Calculated properties

N8O6P6Yb3 (P-3, No. 147)
functional: r2SCAN meta-GGA
constant-volume heat capacity (Cv, 50 K): 78 J/(mol K)
constant-volume heat capacity (Cv, 100 K): 150 J/(mol K)
constant-volume heat capacity (Cv, 200 K): 271 J/(mol K)
constant-volume heat capacity (Cv, 298 K): 354 J/(mol K)
constant-volume heat capacity (Cv, 600 K): 485 J/(mol K)
constant-volume heat capacity (Cv, 1000 K): 536 J/(mol K)